Computed values

crystal  space group  system  method  computed VBM–CBM gap [eV]
SnAg₄Sb  P4mm, tetragonal  -  rMS-RPBEl  0.00
Sc4TiVCo6  C2/m  -  GGA-PBEsol  0.00
PdCuRb₂F₆  I4/mmm, tetragonal  -  HSE06 hybrid DFT  3.22
W₃Ta₂C₂N₃  Amm2, orthorhombic  under biaxial strain of -3% in the (010) plane  GGA-PBEsol  0.00
InNiSb  F4̄3m, cubic  -  HSE06 hybrid DFT  0.00
CaTlCs₂Cl₅  P4/mmm, tetragonal  -  r2SCAN+rVV10  3.89
In₆PSb₅  C2, monoclinic  (100) surface plane, 13.6 Å slab  GGA-PBEsol  0.47
ordered Ir₃Sn₀.₅Ge₀.₅  I4̄2m, tetragonal  -  vdW-DF-C09  0.00